Calculated properties

Crystal & Symmetry & System & Theory & Remark & Result \\
\hline
MnGa2TeSe3 & P1 & - & r2SCAN+rVV10 and PBEsol+U & signs depend on the cell's orientation & piezoelectric charge coefficient d21 -0.3 pC/N; piezoelectric charge coefficient d22 0.8 pC/N; piezoelectric charge coefficient d23 -0.3 pC/N; piezoelectric charge coefficient d24 0.6 pC/N; piezoelectric charge coefficient d25 -1.5 pC/N; piezoelectric charge coefficient d26 1.2 pC/N \\
rhombohedral VAlF$_6$ & R-3 & - & r2SCAN+U & - & enthalpy of formation -3.53 eV per atom \\
CaYLi2Pb2 & P-3m1 & - & LDA & - & calculated bandgap energy 0.00 eV \\
orthorhombic Pd$_2$As & Cmc2$_1$ & ε$_{biax}$ = -3.6% in the (001) plane, all other strains zero & r2SCAN+rVV10 & - & density of states within about 0.4 eV of the Fermi energy 0.320 states/eV per atom \\
monoclinic SnBiBS$_4$ & P2$_1$ & - & r2SCAN+rVV10 & - & distance to the convex hull 0.0 meV/atom; cohesive energy (E$_{coh}$) 4.01 eV per atom; crystallographic density D$_x$ 4.76 g/cm3; SOC-corrected formation energy -0.451 eV per atom \\
Nd4N2Se3 & C2/c & at 600 K & r2SCAN & - & median mean free path of heat carriers 8.9 nm; κ-weighted median phonon speed 2.2 km s⁻¹; τ$_{median}$ of heat-conducting phonons 3.7 ps \\
monoclinic Np$_2$ScCs$_3$Se$_6$ & C2/m & - & HSE06 & - & calculated bandgap energy 1.41 eV \\
Cs2UBr5Cl & I4mm & - & HSE06 & - & calculated bandgap energy 3.09 eV \\
Y8Zn2In & C2/m & - & r2SCAN & - & mean Bader basin volume V$_{Bader}$ of Y 24.0 Å³; mean Bader basin volume V$_{Bader}$ of Zn 34.6 Å³; mean Bader basin volume V$_{Bader}$ of In 46.1 Å³ \\
TiNiB & Cmcm & - & PBEsol & - & calculated bandgap energy 0.00 eV \\
CuCdVO4 & Cmcm & - & HSE06 & - & calculated min. direct gap 2.43 eV; calculated E$_g$ (with SOC) 2.33 eV \\
anticotunnite Li$_2$O(001) & - & d$_{slab}$ = 14.6 Å & HSE06 & - & surface IP 4.76 eV \\